Simulation summary

[r²SCAN+rVV10] monolayer h-BN contacted by nickel(111): work of adhesion W_adh for rigid separation = 1.175 J/m^2, interfacial spacing = 2.082 Å, work function Φ of the contact = 4.898 eV, vacuum level change (sheet-covered minus bare surface) = -1.610 eV